DFT results

With PBEsol, we obtain for Ru$_4$CuPtAl$_6$ in C2/m, monoclinic a cell volume V of 317.2 Å³ and a number of formula units Z of 2.
With EAM (force field), we obtain for FeCoPtPd in Pmmm, orthorhombic a cell volume V (Z = 1) of 51.85 Å³.
Calculations on SrCa$_2$Ga in P4/mmm, tetragonal with HSE12s yield a cell volume V (4 atoms) of 148.7 Å³ and a volume per atom of 37.18 Å³.
Calculations on delafossite CuScO2 in R-3m with PET-OMat-S (machine-learned potential) yield a cell volume V (hexagonal axes, Z = 3) of 156.7 Å³ and a volume per atom of 13.06 Å³.
With r²SCAN, we obtain for CaThSe$_2$ in I4$_1$/amd, tetragonal a cell volume V of 415.7 Å³, a number of formula units Z of 4 and a volume per atom of 25.98 Å³.
Calculations on Hf$_5$ZrN$_2$ in C2, monoclinic with SevenNet-0 (machine-learned potential) yield a cell volume V (16 atoms) of 283.9 Å³.
Calculations on ZnTe in F-43m with LDA yield a cell volume V (8 atoms) of 213.1 Å³.
With r²SCAN+U, we obtain for FePdTeO$_6$ in P4$_2$nm, tetragonal a cell volume V (18 atoms) of 200.9 Å³ and a volume per atom of 11.16 Å³.
With optB88-vdW, we obtain for ScInNb$_2$S$_8$ in P2, monoclinic a cell volume V of 258.3 Å³, a number of atoms in the cell of 12 and a volume per atom of 21.53 Å³.
Calculations on Y$_2$Mn$_2$O$_5$ in Pnma, orthorhombic with r²SCAN+U yield a cell volume V of 478.8 Å³, a number of formula units Z of 4 and a volume per atom of 13.30 Å³.
With PBEsol, we obtain for Cs$_4$BiSbO$_5$ in Cm, monoclinic a cell volume V of 595.5 Å³ and a number of formula units Z of 2.
With r²SCAN, we obtain for Zr$_6$Zn$_5$Ga in Immm, orthorhombic a cell volume V of 442.1 Å³, a number of formula units Z of 2 and a volume per atom of 18.42 Å³.
With rigid-ion Morse (force field), we obtain for Ba3SrO4 in Pm-3m a cell volume V of 159.6 Å³ and a number of formula units Z of 1.
With r²SCAN, we obtain for La$_6$GaSn in P4/mmm, tetragonal a cell volume V (8 atoms) of 249.8 Å³.
Calculations on Zn$_2$CdSn$_3$O$_6$ in Cm, monoclinic with PBEsol yield a cell volume V of 403.0 Å³ and a number of atoms in the cell of 24.
Calculations on Zr$_2$Ti$_3$Rh in R$\bar{3}$m, rhombohedral with r²SCAN yield a cell volume V (hexagonal axes, 18 atoms) of 329.6 Å³.